At the r2SCAN meta-GGA level, the vacancy-aluminum pair (V_Si–Al_Si) in zinc-blende SiC (remark: Al_Si–v_Si(-1) can rearrange into a lower defect; Al_Si–v_Si can rearrange into a lower defect) shows an ε(1-/2-) − Ev of 1.38 eV. According to r2SCAN meta-GGA, Rh₂P [Fm3̄m, no. 225] has a net magnetic moment μ of 0.00 μB per atom. At the r2SCAN meta-GGA level, Sc₆As₂P₃Se [C2/m, no. 12] shows a P 3p orbital occupancy per atom of 4.1, a centre of gravity of the occupied P 3p states with respect to the Fermi energy of -3.19 eV, a Se 4p orbital occupancy per atom of 4.8 and a centre of gravity of the occupied Se 4p states with respect to the Fermi energy of -4.53 eV. At the r2SCAN meta-GGA level, Ti₃Co₂Ag₃ [P6̄2m, no. 189] shows an E_f of -0.09 eV/atom. According to HSE06+SOC, ordered SnSe₁.₅S₀.₅ [P1̄, no. 2] has an intrinsic Seebeck coefficient along the direction of highest electrical conductivity at 600 K of -451 uV/K, an intrinsic Seebeck coefficient along the direction of highest electrical conductivity at 900 K of -369 uV/K, an undoped Seebeck coefficient along the second-best conducting direction at 600 K of -587 uV/K, an undoped Seebeck coefficient along the second-best conducting direction at 900 K of -464 uV/K, an intrinsic S at T = 600 K along the principal axis with the smallest σ of -464 uV/K and an intrinsic S at T = 900 K along the principal axis with the smallest σ of -327 uV/K. At the r2SCAN+U level, Fe₂(O₂)F₅ [Imma, no. 74] shows an E_f of -1.96 eV/atom. At the r2SCAN meta-GGA level, Y₃MgAu₂ [P4/mmm, no. 123] shows a second-order elastic constant C11 of 107 GPa, a second-order elastic constant C12 of 54.7 GPa, a second-order elastic constant C13 of 52.1 GPa, a second-order elastic constant C33 of 64.2 GPa, a second-order elastic constant C44 of 34.6 GPa and a second-order elastic constant C66 of 35.3 GPa. At the r2SCAN meta-GGA level, KLa(NH₂)₄ [C2/c, no. 15] shows an n-type DOS effective mass of 0.51 m_e, an effective density of states for electrons at T = 300 K of 9.2e+18 cm⁻³, a CB1–CB2 separation of 1.23 eV, a hole effective mass mp* of 4.9 m_e, a m*_DOS,h of 4.4 m_e and a Nv at 300 K of 2.3e+20 cm⁻³. At the PBEsol+SOC level, ZrTaC₂ [R3̄m, no. 166] shows a ρ (I ∥ a) at 300 K of 16 μΩ·cm and a c-axis resistivity at 300 K of 14 μΩ·cm. According to r2SCAN+U, ZnFeP₂O₇ [P1̄, no. 2] (at T = 300 K) has a lattice thermal conductivity (kL) of 2.5 W/m-K, an isotopically pure κph of 2.5 W/m-K, a κ_lat (grain size 100 nm) of 2.1 W/m-K, a lattice thermal diffusivity (D_lat) of 0.99 mm²/s, an isochoric heat capacity Cv of 2.48 MJ/(m³ K) and a mode-heat-capacity-weighted average anharmonic linewidth as a percentage of frequency of 3.1. At the r2SCAN meta-GGA level, SrMg₂Au₂ [I4/mmm, no. 139] shows an absorption cross section per unit volume of a small sphere in water from 400 to 700 nm of 26 μm²/μm³ and an absorption cross section per unit volume of a small sphere in water from 700 to 1350 nm of 4.5 μm²/μm³. According to r2SCAN meta-GGA, TiTa3Nb3 [P21/m] has a Ti 3d partial density of states at the Fermi level per eV per Ti atom of 1.64, a Ta 5d partial density of states at the Fermi level per eV per Ta atom of 1.12 and a Nb 4d partial density of states at the Fermi level per eV per Nb atom of 1.21. At the r2SCAN+U level, LaZnFeSnO6 [Pc] shows an n-type DOS effective mass of 20 m_e, an effective density of states for electrons at T = 300 K of 2.3e+21 cm⁻³, an energy offset of the next same-spin conduction band of 0.00 eV, a hole effective mass mp* of 6.1 m_e, a m*_DOS,h of 9.7 m_e and a Nv at 300 K of 7.5e+20 cm⁻³. According to r2SCAN meta-GGA, Ca₁₂Zn₆Ga [Im3̄, no. 204] has an average Bader charge of Ca of 1.21 e, an average Bader charge of Zn of -1.90 e and an average Bader charge of Ga of -3.12 e. At the HSE06 hybrid DFT level, the indium-beryllium pair (In_Ga–Be_Ga) in GaAs shows a magnetic moment (q = -1) of 0 μB. According to r2SCAN+U, Li₂NiMn₂AlO₈ [P2₁2₁2₁, no. 19] has a shear modulus of 81 GPa and an E-modulus of 206 GPa. At the HSE06 hybrid DFT level, a (1 0 1)-oriented surface of Sr₂ScO₃F [P4/nmm, no. 129] (terminated by O (out of ScO) over Sc (out of ScO) and OF, from the bulk band edges) shows a surface electron affinity χ of 0.18 eV. At the r2SCAN+rVV10 level, PbHI₃ [P1̄, no. 2] shows a 1L electron affinity of 3.76 eV, a geometric thickness of one layer (without vdW radii) of 7.09 Å, a bulk interlayer spacing of 8.38 Å and a closest atomic contact between neighboring layers of 3.79 Å. At the r2SCAN+rVV10 level, amorphous La70Ta30 oxide (remark: a learned potential made the glass; this method failed its lab check; its conductivities tend to be low) shows an Allen–Feldman thermal conductivity κAF at T = 100 K of 0.394 W/m-K, an Allen–Feldman thermal conductivity κAF at T = 150 K of 0.520 W/m-K, an Allen–Feldman thermal conductivity κAF at T = 200 K of 0.608 W/m-K, an Allen–Feldman thermal conductivity κAF at T = 250 K of 0.668 W/m-K, an Allen–Feldman thermal conductivity κAF at T = 400 K of 0.760 W/m-K and an Allen–Feldman thermal conductivity κAF at T = 500 K of 0.787 W/m-K. At the r2SCAN meta-GGA level, ordered MgTe₀.₂₅Se₀.₇₅ [R3m, no. 160] shows an ordinary refractive index of 2.118 and an index of refraction for c-polarized light of 2.111. In experiments on Mg2Ge (Fm-3m), the band gap is 0.54 eV (antifluorite, 298 K). According to HSEsol, cubic Mg₂Ge has a calculated Eg of 0.48 eV. At the DFT (PBEsol) level, SnCdS2 [P-3m1] (on the lattice of SnHgS2) shows an incompressibility of 19 GPa. According to r2SCAN+SOC, BaMg₂Bi₂ [P3̄m1, no. 164] (remark: The undoped crystal's own electrons and holes change the coefficient by 10 μV/K or more up to 10¹⁸ per cm³ at 600 K and up to 10¹⁹ at 900 K, and the second set's often at heavier doping and lower temperature too. Those values hang on the gap, and on giving electrons and holes the same relaxation time. r2SCAN usually makes a gap too narrow. HSE06 gives these bands a gap of 0.50 eV) has an intrinsic Saa(600 K) of -109 uV/K, an intrinsic Saa(900 K) of -108 uV/K, a thermopower S (undoped, c direction, 300 K) of 594 uV/K, a thermopower S (undoped, c direction, 600 K) of 380 uV/K and a thermopower S (undoped, c direction, 900 K) of 303 uV/K. According to HSE06+SOC, n-type conduction in In₃AsSe₃ [Pmn2₁, no. 31] has a 300 K Seebeck coefficient when doped to 1e+18 carriers per cubic centimeter of -228 uV/K, a 300 K Seebeck coefficient when doped to 1e+19 carriers per cubic centimeter of -79 uV/K and a 300 K Seebeck coefficient when doped to 1e+20 carriers per cubic centimeter of -21 uV/K.